Simulation summary

| Crystal | Symmetry | Case | Method | Remark | Result | measured |
|---|---|---|---|---|---|---|
| tetragonal LiCa₂C₃H(100) surface | P4/mbm | terminated by Ca over C | DFT (r2SCAN) | - | theoretical Eg,surf 0.91 eV | - |
| Mg3Zr2TiN6 | C2/m | - | DFT (r2SCAN) | - | abs(CQ) for Ti 8.64 MHz; highest pure quadrupole resonance frequency of titanium 1.78 MHz | - |
| tetragonal Ba₂AgSbO₆ | I4/m | - | DFT (r2SCAN) | - | average Ag vibrational frequency ωav 193 cm⁻¹; average Ba vibrational frequency ωav 102 cm⁻¹; average Sb vibrational frequency ωav 222 cm⁻¹; average O vibrational frequency ωav 364 cm⁻¹ | - |
| RbTe2O6 | C2/m | - | DFT (r2SCAN) | - | mass density 5.45 g/cm³; E_compound − E_competing phases -18 meV per atom; cohesive energy per atom 3.75 eV per atom | - |
| tetragonal AgCuAl₂Te₄ | I4̄2m | N_Te | r2SCAN+rVV10 with HSE06 band edges | - | (0/-1) thermodynamic transition level above the valence band edge 0.07 eV; (0/-1) thermodynamic transition level below the conduction band edge 1.42 eV | - |
| Y-211 (Y-211) | - | - | r2SCAN+U | - | theoretical energy gap 2.16 eV | - |
| hexagonal La₅Si₃C | P6₃/mcm | - | DFT (r2SCAN) | - | maximum ρλ over the transport axes 63.6 ×10⁻¹⁶ Ω m² | - |
| BiSbTe3 | P21/m | sheet, 2 layers | rev-vdW-DF2 | - | surface ionisation energy 5.12 eV | - |
| PtSeTe on SnSe2 | - | - | r2SCAN+rVV10 with HSE06 band edges | unreliable, as it has next to no gap | CBO (PtSeTe − SnSe₂) 1.03 eV | - |
| orthorhombic Ba₅Al₆O₁₄ | Cmc2₁ | - | hybrid DFT (HSE06) | - | net spin moment 0.00 Bohr magnetons per atom | - |
| cubic ZrNi₂Zn₂₀ | Fd3̄m | - | DFT (r2SCAN) | - | first-neighbor distance r(Ni–Zn) 2.43 angstrom; first-neighbor distance r(Zn–Zn) 2.52 angstrom; first-neighbor distance r(Zr–Zn) 2.97 angstrom | - |
| tetragonal Hf₂Pd₂GaSb | I4̄2d | - | DFT (r2SCAN) | - | per-axis rms displacement of Hf atoms from equilibrium at 298 K 0.067 angstrom; per-axis rms displacement of Pd atoms from equilibrium at 298 K 0.070 angstrom; per-axis rms displacement of Ga atoms from equilibrium at 298 K 0.077 angstrom; per-axis rms displacement of Sb atoms from equilibrium at 298 K 0.068 angstrom | - |
| InGa3N4 | P-43m | Ga vacancy | hybrid DFT (HSE06) | further charges may be stable | (+3/+1) thermodynamic transition level above the valence band edge 0.61 eV; (+3/+1) thermodynamic transition level below the conduction band edge 1.53 eV | - |
| BiScO₃(010) [Cc] on CaZrO₃(001) [Pnma] | - | - | r2SCAN+rVV10 | - | work of interfacial separation 2.13 J m⁻²; shortest interatomic distance across the interface 2.01 angstrom | - |
| Ag(110) [Fm3̄m] on Li₂Se(110) [Fm3̄m], coincidence cell 4 | - | - | r2SCAN+rVV10 | - | shortest interatomic distance across the interface 2.70 angstrom; dipole potential step across the interface 0.634 eV | - |
| Rb2AgU3S8 | Cm | - | r2SCAN+rVV10 | - | total ms (with SOC) 4.68 μB per formula unit | - |
| rhombohedral CuInAl₃GaO₈ | R3m | under biaxial strain of -0.5% in the (0001) plane | hybrid DFT (HSE06) | without LO-TO splitting | maximum zone-center phonon frequency (no LO-TO splitting) 793 cm⁻¹ | - |
| triclinic CaMn₂NbO₆ | P1 | - | hybrid DFT (HSE06) | - | net spin moment 0.10 Bohr magnetons per atom | - |
| trigonal Hf₃NbC₂Si₂ | P3̄m1 | ordered, space group P3̄m1, 0% unlike pairs | DFT (PBEsol) | - | formation energy -0.81 eV per atom | - |
| amorphous W₀.₂₅O₀.₇₅ | - | H_O, averaged over sites, EF = E_VBM, relative to H₂ and O₂ molecules | DFT (r2SCAN) | the same calculation in HSE06 failed its lab check; a learned potential made the glass | E_f (q = +1) 1.34 eV; E_f (q = 0) 3.89 eV; E_f (q = -1) 6.66 eV | - |
| orthorhombic ZnP | Pbca | - | HSE06 with spin–orbit coupling | - | thermoelectric power of the undoped crystal at 900 K -156 uV/K | - |
| rhombohedral Ag₃MnSc₃Se₈ | R3̄m | - | hybrid DFT (HSE06) | - | theoretical Eg (direct) 0.61 eV | - |
| zinc-blende HgSe | F-43m | - | PBE0-1/3 | - | theoretical widest band gap in the vicinity of the Fermi level 0.858 eV; theoretical E_LUMO − E_HOMO 0.858 eV | band gap 0.0 eV (zero-gap material) |
| hexagonal La₅Sn₃(101̄1) surface | P6₃/mcm | terminated by La over Sn | DFT (r2SCAN) | - | surface formation energy 0.87 J m⁻² | - |